Simulation summary

Formula & Space group & Method & Remark & Calculated direct gap E_g^dir [eV] & lab value \\
\hline
NpTi2O6 & C2/m, No. 12 & HSE06 & - & 3.45 & - \\
zircon-type neodymium vanadate & - & MS2 & 4f levels left out & 3.28 & optical gap = 3.72 eV (zircon, single crystal, 298 K, UV-vis absorption) \\